Cs2AgCuF6 (I4/mmm)
functional: r2SCAN shifted to the HSE06 gap
photovoltaic efficiency limit of a 0.5 μm film from direct optical transitions: 18.9 %